DFT results

- Tl$_2$HgSnSe$_4$ [I$\bar{4}$2m]: DFT (r2SCAN) unit cell volume (Z = 2) 464.0 Å³
- YbPS$_3$ [P2$_1$/c]: DFT (r2SCAN) unit cell volume 430.6 Å³, number of formula units Z 4
- MgCd$_7$S$_4$Se$_4$ [P3m1]: DFT (r2SCAN) volume of the unit cell 429.7 Å³, number of atoms in the cell 16
- NaAlO2 [I-42d]: MACE-MPA-0+D3(BJ) (machine-learned potential) unit-cell volume 197.5 Å³, number of atoms in the cell 16
- Cu₂ZnTiS₄ [I4̄]: hybrid DFT (HSE06) cell volume V (16 atoms) 308.0 Å³
- Ba2ZrTiO6 [Fm-3m]: DFT (PBEsol) unit cell volume 539.8 Å³, number of formula units Z 4
- ZnTe [P6$_3$mc]: Stillinger-Weber (force field) unit cell volume 340.7 Å³, number of formula units Z 6
- Ti$_3$C [R$\bar{3}$c]: hybrid DFT (HSE06) unit cell volume (hexagonal axes) 340.0 Å³, number of formula units Z 6
- TiIr$_2$Ga [I4/mmm]: hybrid DFT (HSE06) volume of the conventional unit cell 113.6 Å³, number of formula units Z 2
- Mo2As2O [R-3m]: LAK unit cell volume (hexagonal axes, Z = 3) 311.7 Å³
- KNaZnCdBiSb [Cm]: DFT (r2SCAN) unit-cell volume (Z = 2) 360.0 Å³
- Ta2Nb2As7P [P1]: DFT (r2SCAN) cell volume V 214.1 Å³, number of formula units Z 1, volume per atom 17.84 Å³
- MgLuY [I4mm]: DFT (r2SCAN) volume of the conventional unit cell 170.1 Å³, number of atoms in the cell 6
- Ba2Fe3CuGa10 [Cm]: DFT (PBEsol) conventional cell volume 581.0 Å³, number of atoms in the cell 32, volume per atom 18.16 Å³
- AgCd(NO$_2$)$_3$ [R3]: DFT (r2SCAN) cell volume (hexagonal axes, Z = 3) 650.8 Å³, volume per atom 19.72 Å³
- Fe$_7$Rh$_3$PdNi$_3$ [P4mm]: DFT (PBEsol) volume of the unit cell 166.6 Å³, number of atoms in the cell 14, volume per atom 11.90 Å³
- Rb$_2$HgSnSe$_4$ [I$\bar{4}$2m]: r2SCAN+rVV10 conventional cell volume 480.0 Å³, number of formula units Z 2
- AuIn5 [P4/mmm]: hybrid DFT (HSE06) cell volume 148.6 Å³, number of formula units Z 1
- VRe [Pm-3m]: revTPSS cell volume V (2 atoms) 27.26 Å³
- Yb$_3$Pd$_4$Ge$_4$ [Immm]: DFT (r2SCAN) unit cell volume (22 atoms) 407.7 Å³
- Si [R$\bar{3}$m]: HISS+SOC (remark: doubtful: it relaxed to a cell whose proportions differ from the given one's by over 8%) cell volume V (hexagonal axes, 9 atoms) 124.2 Å³
- Cd$_3$ZnO$_4$ [P$\bar{6}$m2]: DFT (PBE) conventional cell volume 121.3 Å³, number of formula units Z 1
- Ga$_4$S$_4$TeSe [Imm2]: DFT-LDA unit cell volume (20 atoms) 479.5 Å³
- L11 CoPt: DFT (PBEsol) unit-cell volume (hexagonal axes, 6 atoms) 78.31 Å³
- CuHg2ScTe4 [Cm]: DFT (r2SCAN) conventional cell volume (Z = 2) 524.0 Å³
- NaSr$_{23}$MnW$_7$N$_{32}$ [Cm]: r2SCANh unit cell volume (128 atoms) 2419 Å³, volume per atom 18.90 Å³
- CdSnO$_2$ [P4mm]: PBE+D3(BJ) cell volume 68.11 Å³, number of atoms in the cell 4
- beta-BiI: PET-OMAD-S+D3(BJ) (machine-learned potential) volume of the conventional unit cell (Z = 8) 571.7 Å³
- Mn2TiWO6 [P21/c]: r2SCAN+U unit cell volume (Z = 2) 215.8 Å³
- NbRuCoTi [F$\bar{4}$3m]: PET-OMat-S (machine-learned potential) (remark: not the ground state) unit-cell volume (16 atoms) 236.8 Å³
- SrPt$_2$P$_3$ [P2$_1$/c]: DFT (r2SCAN) unit cell volume 522.7 Å³, number of atoms in the cell 24, volume per atom 21.78 Å³
- GaAlAsSb [R3m]: PET-MAD-S 1.6 (machine-learned potential) conventional cell volume (hexagonal axes, 12 atoms) 310.1 Å³